- Mn7Pd9 (space group I4/mmm): MACE-MPA-0 (machine-learned potential) (remark: doubtful: it relaxed to a cell whose proportions differ from the given one's by over 8%) cell volume V (32 atoms) 489.4 Å³
- Ba2F3N3Ti2 (space group Cm): PBE unit cell volume 303.6 Å³, number of formula units Z 2
- Al3IrNiRu (space group P3m1): PBEsol unit cell volume (Z = 1) 76.80 Å³
- CdPbSeTe (space group R3m): PET-MAD-S 1.6 (machine-learned potential) cell volume (hexagonal axes) 344.8 Å³, number of formula units Z 3
- Al4SrY (space group I-4m2): HSE06 volume of the conventional unit cell 297.2 Å³, number of atoms in the cell 12
- BaBiCu (space group P-6m2): AM05 unit cell volume 89.57 Å³, number of atoms in the cell 3
- SnTa8 (space group I4/mmm): r²SCAN+SOC cell volume (18 atoms) 331.7 Å³, volume per atom 18.43 Å³
- K2HfTeO6 (space group Fm-3m): SevenNet-0 (machine-learned potential) unit cell volume 528.8 Å³, number of atoms in the cell 40
- ClS3 (space group C2/m): r²SCAN+D4 unit cell volume (Z = 4) 425.9 Å³, volume per atom 26.62 Å³
- In4P3As (space group P3m1): rSCAN unit cell volume 209.9 Å³, number of formula units Z 1, volume per atom 26.24 Å³
- cervantite (O2Sb): vdW-DF2 conventional cell volume 345.4 Å³, number of atoms in the cell 24
- AuZnGa2 (space group Cmcm): PBEsol cell volume V (Z = 4) 274.3 Å³
- CaO6Pb2Sr (space group R3): HSE06 conventional cell volume (hexagonal axes) 450.3 Å³, number of atoms in the cell 30, volume per atom 15.01 Å³
- Ge2NbW2Zr (space group P4mm): PBEsol unit-cell volume 100.5 Å³, number of atoms in the cell 6
- Si3C2Ge (space group I-4m2): PBEsol unit-cell volume (12 atoms) 157.3 Å³
- Co2LaPt3 (space group Cmmm): r2SCAN volume of the conventional unit cell 208.7 Å³, number of atoms in the cell 12